Computed values

hybrid DFT (HSE06) predicts that orthorhombic ZrRhPdAu (Pmmm) (+1.6% [010] uniaxial strain) has a V/N of 16.2 Å^3/atom.
DFT (r2SCAN) gives tetragonal La2Pd4GeP3 (P4mm) a V/N of 18.1 Å^3/atom.